## Ce3ZnAlS7 (space group No. 173)
r2SCAN results
unit cell volume (24 atoms): 547.0 Å³
volume per atom: 22.79 Å³

## MgZn7Si4 (space group No. 215)
LDA results
unit cell volume (12 atoms): 196.2 Å³

## Ca4GeSe5 (space group No. 79)
HSEsol results
unit cell volume: 499.4 Å³
number of atoms in the cell: 20

## PdCuBiSeS (space group No. 36)
PBEsol results
conventional cell volume: 407.8 Å³
number of formula units Z: 4

## AuAlSnSe4 (space group No. 82)
MACE-MPA-0 (machine-learned potential) results
unit cell volume (14 atoms): 384.0 Å³

## Zn2Hg2SSeTe2 (space group No. 35)
r2SCAN results
volume of the conventional unit cell (16 atoms): 446.5 Å³
volume per atom: 27.91 Å³

## In5AlP3Sb3 (space group No. 156)
r2SCAN results
cell volume: 351.5 Å³
number of atoms in the cell: 12

## ScPt2Zn (space group No. 139)
r2SCAN results
unit-cell volume (Z = 2): 125.0 Å³
volume per atom: 15.63 Å³

## Ba2PdAu3Ga4 (space group No. 115)
HSE06 results
conventional cell volume: 226.7 Å³
number of formula units Z: 1

## Y6Al2CH (space group No. 225)
r2SCAN results
unit cell volume: 897.2 Å³
number of atoms in the cell: 40

## KNaWO4 (space group No. 82)
HSE06 results
unit-cell volume: 273.1 Å³
number of formula units Z: 2
volume per atom: 19.51 Å³

## LiHfAl6 (space group No. 123)
r2SCAN results
volume of the unit cell (8 atoms): 131.0 Å³
volume per atom: 16.37 Å³

## Y3ScO6 (space group R-3)
HSE06 results
volume of the conventional unit cell (hexagonal axes): 841.8 Å³
number of atoms in the cell: 60

## BaSrNI (space group R-3m)
r²SCAN+rVV10 results
unit cell volume (hexagonal axes, Z = 6): 691.7 Å³

## NaMn3O6F (space group No. 148)
PBE+U results
unit-cell volume (hexagonal axes, 66 atoms): 706.2 Å³

## Cs2PbCl2At2 (space group No. 139)
HSE06 results
unit cell volume (Z = 2): 651.6 Å³

## hexagonal chromium(II) telluride
r2SCAN results
remark: not the ground state
cell volume (4 atoms): 92.02 Å³
volume per atom: 23.00 Å³

## CrFe3As3 (space group No. 11)
r²SCAN+rVV10 results
volume of the conventional unit cell (14 atoms): 204.3 Å³

## alpha-MoO3 (space group Pnma)
PBE results
remark: it relaxed far from the starting structure
unit cell volume: 243.5 Å³
number of formula units Z: 4
volume per atom: 15.22 Å³

## Al2NP (space group No. 8)
PET-OMAD-S (machine-learned potential) results
unit cell volume: 236.0 Å³
number of atoms in the cell: 16

## Ge3Si3N8 (space group No. 146)
PBE results
unit-cell volume (hexagonal axes, 42 atoms): 447.3 Å³

## Sr3CaNi4O8 (space group No. 6)
SevenNet-l3i5 (machine-learned potential) results
cell volume V: 209.0 Å³
number of formula units Z: 1

## VAu (space group No. 123)
r²SCAN+SOC results
unit cell volume: 30.16 Å³
number of formula units Z: 1

## Y2Sc2Sn2N (space group No. 139)
r²SCAN+SOC results
unit cell volume (Z = 2): 311.6 Å³